Simulation summary

Calculations on the junction between β-(Al0.625Ga0.375)2O3 and β-(Al0.25Ga0.75)2O3, (001) orientation, at the in-plane lattice constant of β-(Al0.625Ga0.375)2O3 with a dielectric-dependent hybrid with spin–orbit coupling yield a band offset CBM(β-(Al0.25Ga0.75)2O3) − CBM(β-(Al0.625Ga0.375)2O3) of -0.817 eV, a calculated band gap of β-(Al0.625Ga0.375)2O3 of 6.701 eV and a calculated band gap of β-(Al0.25Ga0.75)2O3 of 5.703 eV.